Formula, Symmetry, Method, E_form [eV/atom]
lanthanum indium oxide La4In5O13, #55, r²SCAN+D4, -2.6
K2TlGaF6, R-3, r2SCAN, -2.8
GaCd2PN4, #31, HSE06, -0.2
V4Rh5Sb5, I-4, r2SCAN, -0.5
Ca10Sb4O3, #139, r²SCAN+rVV10, -1.9
TiCr2In intermetallic, #129, r2SCAN, 0.0
PdCu4Au5 intermetallic, #123, r2SCAN, -0.1
indium gallium aluminum arsenide In3GaAl3As7, #160, PBEsol, -0.3
yttrium iron telluride Y7Fe2Te2, #44, r2SCAN, -0.5
copper tin antimonide CuSn2Sb3, #8, MACE-MPA-0 (machine-learned potential), 0.1
calcium vanadium oxide Ca10V6O25, #174, r2SCAN, -3.1
Ag3Al intermetallic, #59, HSE06, -0.1